Simulation summary

Crystal, Case, Theory, Remark, Result
amorphous Al40O60, "Cl-on-O substitution, average over sites, Fermi level at the valence band maximum, referenced to the Cl2 and O2 molecules", HSE06 hybrid DFT, this method failed its lab check; a learned potential made the glass, formation energy (charge +1) 0.42 eV
amorphous Ge33.33O66.67, "Ni-on-Ge substitution, site-averaged, E_F at VBM, μ from fcc Ni and elemental Ge", r2SCAN meta-GGA, the same calculation in HSE06 failed its lab check; a learned potential made the glass, formation energy (charge +1) 4.43 eV; formation energy (charge 0) 4.59 eV; formation energy (charge -1) 6.20 eV; formation energy (charge -2) 10.03 eV
amorphous HfO2, "Sr on Hf's site, mean over sites, Fermi level at the valence band's top, against fcc Sr and hcp Hf", r2SCAN meta-GGA, the same calculation in HSE06 failed its lab check; a learned potential made the glass, formation energy (charge 0) 5.79 eV; formation energy (charge -1) 6.94 eV; formation energy (charge -2) 7.45 eV